Computed values

PBEsol predicts that AuRhSn2 (P-3m1, no. 164) has a unit-cell volume (4 atoms) of 81.20 Å³.
r2SCAN+rVV10 predicts that HfN5Sc5 (C2/m, no. 12) has a unit-cell volume of 273.7 Å³ and a number of atoms in the cell of 22.